{"formula": "CdCON2H4Cl2", "sg": "P-1, no. 2", "case": "electrons", "xc": "r2SCAN + spin-orbit coupling", "Seebeck coefficient at 900 K (doping 1e+18 per cm³) [μV/K]": -574, "Seebeck coefficient at 900 K (doping 1e+19 per cm³) [μV/K]": -377, "Seebeck coefficient at 900 K (doping 1e+20 per cm³) [μV/K]": -189, "Seebeck coefficient at 900 K (doping 1e+21 per cm³) [μV/K]": -45}
{"formula": "TlNi2S2", "sg": "I4/mmm", "case": "temperature: 300", "xc": "Boltzmann equation in PBEsol", "mean width of the phonons, as a share of their frequency, at 300 K by the Boltzmann equation in PBEsol [%]": 11.09}
{"formula": "AlPd3Ti2", "sg": "Cmmm, no. 65", "xc": "DFT (r2SCAN)", "plasma frequency [eV]": 2.92, "rms Fermi velocity [×10⁵ m/s]": 2.69, "resistivity times mean free path [×10⁻¹⁶ Ω m²]": 16.6, "lowest plasma frequency [eV]": 2.30, "highest plasma frequency [eV]": 3.27, "resistivity times mean free path along best axis [×10⁻¹⁶ Ω m²]": 13.1}
{"formula": "Sr(111)–rhenium diboride-type ReB2(11−20) interface", "xc": "r2SCAN+rVV10", "work of separation [J/m²]": 2.67, "work of adhesion (at most twice the metal's surface energy) [J/m²]": 0.86, "contact angle [degrees]": 0, "spacing [Å]": 2.24}
{"formula": "PtNiCoHf", "sg": "Pmmm, no. 47", "xc": "DFT (r2SCAN)", "interband ε2 (3 eV)": 24, "interband ε2 (5 eV)": 7.6}
{"formula": "NdAg2Zn2As3O12", "sg": "I4_1/acd, no. 142", "xc": "DFT (r2SCAN)", "formation energy [eV per atom]": -1.59}
{"formula": "a-Hf0.1667Si0.1667O0.6667", "case": "Ge on the Si site (GeSi), site-averaged", "xc": "DFT (r2SCAN)", "remark": "the same calculation in HSE06 failed its lab check; a learned potential made the glass", "transition level above valence band (+1/0) [eV]": 0.07, "transition level above valence band (0/-1) [eV]": 4.12, "transition level above valence band (-1/-2) [eV]": 2.54, "transition level above valence band (0/-2) [eV]": 3.33}
{"formula": "Tl(0001) on Y2SiO5(001) (X2 oxyorthosilicate structure)", "xc": "r2SCAN+rVV10", "remark": "this method failed a lab check: a work of adhesion's change between two substrates", "work of separation [J/m²]": 0.64, "work of adhesion (at most twice the metal's surface energy) [J/m²]": 0.64, "contact angle [degrees]": 69}